Simulation summary

Task: estimate the HSE06 result for electrons trapped by the film itself in amorphous Ge2As3Se5 (mean over sites) (remark: this method missed its lab check; a learned potential made the glass).
Answer: acceptor level (0/-) above E_v 1.27 eV, acceptor level (0/-) below E_c 0.43 eV, double acceptor level (-/2-) above E_v 1.15 eV, double acceptor level (-/2-) below E_c 0.55 eV, transition level (0/2-) above E_v 1.21 eV and transition level (0/2-) below E_c 0.49 eV